Simulation summary

* As3BGa2 (#156): PBEsol (remark: without LO-TO splitting) highest-frequency Γ mode without LO–TO splitting 629 1/cm
* Cu2S3Ti (#12): r2SCAN (remark: without LO-TO splitting) highest-frequency Γ mode without LO–TO splitting 388 1/cm
* PdTe5 (#10): PBEsol (remark: without LO-TO splitting) highest-frequency Γ mode without LO–TO splitting 178 1/cm
* CuO2Pd (#166): PET-OMat-S (machine-learned potential) (remark: without LO-TO splitting) highest-frequency Γ mode without LO–TO splitting 578 1/cm
* KCa12Si4O18(SO4)2F (R-3m): r2SCAN (remark: without LO-TO splitting) highest-frequency Γ mode without LO–TO splitting 1141 1/cm
* AuCs5O2Se (#123), keeping the Cs5AuO2Te lattice: HSE06 (remark: without LO-TO splitting) highest-frequency Γ mode without LO–TO splitting 567 1/cm
* Ge2Si (Fm-3m): rev-vdW-DF2 (remark: without LO-TO splitting) highest-frequency Γ mode without LO–TO splitting 198 1/cm
* FH3KO3P (#14): r2SCAN (remark: without LO-TO splitting) highest-frequency Γ mode without LO–TO splitting 2816 1/cm
* MnO4Se (#62): r2SCAN+U (remark: without LO-TO splitting) highest-frequency Γ mode without LO–TO splitting 923 1/cm
* Nb11Os (Immm), at 12 GPa: GFN1-xTB (tight binding) (remark: without LO-TO splitting) highest-frequency Γ mode without LO–TO splitting 258 1/cm
* Nb2Ni (#69): HSE06 (remark: without LO-TO splitting) highest-frequency Γ mode without LO–TO splitting 230 1/cm
* La2MgO6W (#2): r2SCAN+U (remark: has imaginary modes; without LO-TO splitting) highest-frequency Γ mode without LO–TO splitting 724 1/cm